| compound | symmetry | theory | result |
|---|---|---|---|
| monoclinic SbB3O6 | C2 | DFT-r2SCAN | volume of the conventional unit cell (Z = 2) 221.0 Å³; volume per atom 11.05 Å³ |
| rock-salt columbium carbide | Fm-3m | DFT-r2SCAN | volume of the conventional unit cell 89.94 Å³; number of atoms in the cell 8; volume per atom 11.24 Å³ |
| trigonal WMoSe2Te2 | P3m1 | rVV10 | volume of the conventional unit cell 143.4 Å³; number of formula units Z 1; volume per atom 23.90 Å³ |
| Ta2Pt2AlIn | P-4m2 | r2SCAN+rVV10 | volume of the conventional unit cell (6 atoms) 114.2 Å³; volume per atom 19.03 Å³ |
| Ba3SrPt4Ni4 | Pmm2 | DFT-PBEsol | volume of the conventional unit cell 223.2 Å³; number of formula units Z 1 |
| monoclinic RaLa24As23 | C2 | r2SCAN+rVV10 | volume of the conventional unit cell 2674 Å³; number of atoms in the cell 96 |
| tetragonal Mg6AuZn | I4/mmm | DFT-r2SCAN | volume of the conventional unit cell 319.6 Å³; number of formula units Z 2; volume per atom 19.98 Å³ |
| rhombohedral Ag2TeCl6 | R-3 | PET-MAD-S 1.6+D3(BJ) (machine-learned potential) | volume of the conventional unit cell (hexagonal axes) 679.3 Å³; number of formula units Z 3 |